DFT results

Calculations on BiRuO4 (P-1) with r2SCAN yield a largest atomic moment of 1.23 μB, a magnetisation of 0.00 T and a lead of parallel spins over the best other order of -169.5 meV per magnetic atom.